First-principles data

Conduction-band electrons in CaC2-type BaO2 was studied in PBEsol on HSE06 bands, where its drift mobility at 300 K (a) equals 35 cm²/(V s) and its drift mobility at 300 K (c) equals 13 cm²/(V s).
Within r²SCAN, Mg3 Sc2 Zr3 (Amm2, no. 38) is found to have an electrons per atom (filled shells, Sc 3d) of 1.9, a band centre from the Fermi level (filled shells, Sc 3d) of -1.04 eV, an electrons per atom (filled shells, Zr 4d) of 3.4 and a band centre from the Fermi level (filled shells, Zr 4d) of -1.14 eV.
Si2 Te1 (Cmcm, no. 63) was studied in r²SCAN+rVV10, where its colour CIELAB (L*) equals 65, its colour CIELAB (a*) equals -1, its colour CIELAB (b*) equals -4 and its colour CIELAB (C*) equals 4.
Mg4IrPtAl2 (P-6m2) (at 2 GPa) was studied in r²SCAN, where its lattice constant a equals 4.302 Å, its lattice constant c equals 8.577 Å, its density equals 6.504 g/cm³, its mean distance to the nearest neighbour equals 2.654 Å, its shortest distance from Al to its first shell of neighbours equals 2.484 Å and its longest distance from Al to its first shell of neighbours equals 2.484 Å.